Computed values

ordered Mg0.75Zn0.25O in Pm-3m, Zn_Mg defect, optimal growth conditions for forming the defect; r2SCAN with HSE06 band edges; energy of formation for net charge 0 with the electron chemical potential at the VBM: 0.29 eV
GeAs2Te4 in R-3m, v_Te defect, Wyckoff 6c, x = 0, y = 0, z = 0.13, in the chemical potential limit that most favors the defect; r2SCAN+rVV10 with HSE06 band edges (remark: further charges may be stable); energy of formation for net charge +2 with the electron chemical potential at the VBM: 0.96 eV; energy of formation for net charge +1 with the electron chemical potential at the VBM: 1.30 eV; energy of formation for net charge 0 with the electron chemical potential at the VBM: 1.51 eV
CuInSeS in Cc, S on Se's site, in the growth that favours it most; r2SCAN with HSE06 band edges; energy of formation for net charge 0 with the electron chemical potential at the VBM: 0.05 eV
Sr5P8 in C2/m, Ge_P defect, 4i site, fractional coordinates 0.45, 0, 0.34, growth regime where this defect forms most readily; r2SCAN+rVV10 with HSE06 band edges (remark: further charges may be stable); energy of formation for net charge +1 with the electron chemical potential at the VBM: 0.46 eV; energy of formation for net charge -1 with the electron chemical potential at the VBM: 0.94 eV
La2MgZnTe5 in Cmc21, H_i defect, optimal growth conditions for forming the defect; r2SCAN+rVV10 with HSE06 band edges; energy of formation for net charge +1 with the electron chemical potential at the VBM: 1.25 eV; energy of formation for net charge 0 with the electron chemical potential at the VBM: 2.08 eV; energy of formation for net charge -1 with the electron chemical potential at the VBM: 2.58 eV
C15H15NO8 in P-1, F_O defect, 2i site at (0.05, 0.11, 0.1), in equilibrium with the host's decomposition products; r2SCAN+rVV10 with HSE06 band edges; energy of formation for net charge +1 with the electron chemical potential at the VBM: 0.21 eV; energy of formation for net charge 0 with the electron chemical potential at the VBM: 1.54 eV
perovskite SrHfS3 in Pnma, Nb on Hf's site, in the growth that favours it most; r2SCAN with HSE06 band edges (remark: further charges may be stable); energy of formation for net charge +1 with the electron chemical potential at the VBM: -0.56 eV; energy of formation for net charge 0 with the electron chemical potential at the VBM: 0.96 eV; energy of formation for net charge -1 with the electron chemical potential at the VBM: 2.86 eV; energy of formation for net charge -2 with the electron chemical potential at the VBM: 5.08 eV; energy of formation for net charge -3 with the electron chemical potential at the VBM: 8.30 eV
AgAsTeO6 in P-31c, v_Ag defect, chemical potential limit: equilibrium with host decomposition phases; r2SCAN with HSE06 band edges (remark: further charges may be stable); energy of formation for net charge -1 with the electron chemical potential at the VBM: 2.12 eV
C14H10Br2Cu2N4 in C2/c, O_N defect, at (0.07, 0.27, 0.09), Wyckoff 8f, μ_i from equilibrium with the crystal's decomposition phases; r2SCAN+rVV10 with HSE06 band edges (remark: further charges may be stable); energy of formation for net charge 0 with the electron chemical potential at the VBM: 2.07 eV
Ge3SiO8 in P3221, interstitial H, in the growth that favours it most; r2SCAN with HSE06 band edges; energy of formation for net charge +1 with the electron chemical potential at the VBM: -2.47 eV; energy of formation for net charge -1 with the electron chemical potential at the VBM: 7.02 eV
MgPt3O6 in Cmmm, N on O's site, site 8p at 0.21 0.37 0, in equilibrium with the phases into which the crystal would decompose; r2SCAN with HSE06 band edges; energy of formation for net charge 0 with the electron chemical potential at the VBM: 2.36 eV; energy of formation for net charge -1 with the electron chemical potential at the VBM: 2.76 eV
rocksalt SrSe, Nd_Sr defect, optimal growth conditions for forming the defect; r2SCAN+rVV10 with HSE06 band edges (remark: further charges may be stable); energy of formation for net charge +1 with the electron chemical potential at the VBM: -2.30 eV; energy of formation for net charge 0 with the electron chemical potential at the VBM: 0.71 eV
PbZrO3 in Pbam, Tl_Pb defect, 4h position, fractional coordinates 0.19, 0.12, 0.5, optimal growth conditions for forming this defect; r2SCAN with HSE06 band edges; energy of formation for net charge +1 with the electron chemical potential at the VBM: -0.31 eV; energy of formation for net charge -1 with the electron chemical potential at the VBM: 1.68 eV
Ba2SrWO6 in C2/m, v_O defect, Wyckoff 8j, (x, y, z) = (0.04, 0.27, 0.32), defect E_f minimized over growth conditions; r2SCAN with HSE06 band edges (remark: further charges may be stable); energy of formation for net charge +2 with the electron chemical potential at the VBM: -5.84 eV; energy of formation for net charge +1 with the electron chemical potential at the VBM: -2.41 eV
BaSr2MgSi2O8 in P-3m1, Mg vacancy, in the growth that favours it most; r2SCAN with HSE06 band edges; energy of formation for net charge +2 with the electron chemical potential at the VBM: 2.99 eV; energy of formation for net charge -1 with the electron chemical potential at the VBM: 5.01 eV; energy of formation for net charge -2 with the electron chemical potential at the VBM: 6.33 eV
AgAuTeSe3 in P21/m, As_Se defect, Wyckoff 2e, fractional coordinates (0.4, 0.25, 0.35), defect formation energy minimized over allowed chemical potentials; r2SCAN+rVV10 with HSE06 band edges; energy of formation for net charge 0 with the electron chemical potential at the VBM: 0.83 eV; energy of formation for net charge -1 with the electron chemical potential at the VBM: 0.84 eV